DFT results

When the helium interstitial in Ca2 Ga5 Ni3 (Ibam) is calculated with r²SCAN, the binding energy for single-He insertion is -1.90 eV, the lattice volume expansion due to a single helium interstitial is 6.5 Å3 and the ΔM_tot of the cell on adding one He atom is 0.10 μB.